- Ba2PbO3 (barium lead oxide) in #2: r2SCAN (remark: without LO-TO splitting) highest zone-center phonon frequency 527 cm-1
- Ca2TiVN4 (calcium titanium vanadium nitride) in #11, double counting: following, bands: pbesol, kelvin: 600: PBEsol+DMFT at 600 K magnetic ions' share of the states at the poorer edge of the gap by DMFT, taken as 0 if there is no gap or a wide band sets it 0.00 %
- AcPbO2Br in #107: r2SCAN+rVV10 bulk modulus 38 GPa
- amorphous Co67B11Fe11Zr11: r2SCAN (remark: a learned potential made the glass) density 8.097 g/cm³, formation energy -0.019 eV/atom
- TlBaCuO2 in Pnma: r2SCAN+U density 7.03 g/cm³, energy above competing phases 43 meV/atom
- NbON in P4/mmm: r2SCAN+rVV10 (remark: the magnetic order is undecided) net magnetic moment 0.05 μB/atom
- Bi4HgS7 (bismuth mercury sulfide) in #8: r2SCAN shifted to the HSE06 gap + SOC refractive index at 589 nm (nearly perpendicular to the ab plane) 4.27, refractive index at 589 nm (along b) 4.80, refractive index at 589 nm (at 8° from a) 4.86
- ScNiIn in P-62m: r2SCAN wavelength (dip in reflectance) 700 nm, reflectance (dip in reflectance) 52 %
- smirnite (Bi2O5Te), Te_Bi, 4c site (0.12, 0.25, 0), most favorable growth conditions for this defect: r2SCAN+rVV10 with HSE06 band edges (remark: further charges may be stable) formation energy with Fermi level at valence band top (charge +1) -1.97 eV, formation energy with Fermi level at valence band top (charge -1) 4.11 eV
- CoAl3O6 (cobalt aluminum oxide) in #146: r2SCAN + SOC valence spin splitting 4 meV, conduction spin splitting 1 meV
- YAgIn intermetallic in #194: r2SCAN interband ε2 (3 eV) 9.1, interband ε2 (5 eV) 9.5
- Ag2CuAl intermetallic in #99: PBEsol volume 14.8 Å³/atom
- Mg14MnGa intermetallic in #38: r2SCAN site moments (Mn) 4.24 μB, site moments (Ga) -0.04 μB
- KCu3Se2 in C2/m, electrons: r2SCAN + SOC (remark: The undoped crystal's own electrons and holes change the coefficient by 10 μV/K or more up to 10¹⁸ per cm³ at 600 K and up to 10¹⁹ at 900 K, and the second set's often at heavier doping and lower temperature too. Those values hang on the gap, and on giving electrons and holes the same relaxation time. r2SCAN usually makes a gap too narrow. HSE06 gives these bands a gap of 1.02 eV) Seebeck coefficient at 600 K (doping 1e+18 per cm³) -237 μV/K, Seebeck coefficient at 600 K (doping 1e+19 per cm³) -203 μV/K, Seebeck coefficient at 600 K (doping 1e+20 per cm³) -80 μV/K
- diamond cubic Si in Fd-3m, Sb on Si's site next to interstitial N: HSE06 transition level above valence band (+2/+1) 0.17 eV, transition level below conduction band (+2/+1) 0.97 eV, transition level above valence band (+1/0) 0.40 eV, transition level below conduction band (+1/0) 0.75 eV
- La7Rh17P12 (lanthanum rhodium phosphide) in #12: r2SCAN states at the Fermi level per eV per atom of its element (La 5d) 0.41, states at the Fermi level per eV per atom of its element (La 4f) 0.075, states at the Fermi level per eV per atom of its element (Rh 4d) 0.42, states at the Fermi level per eV per atom of its element (P 3p) 0.24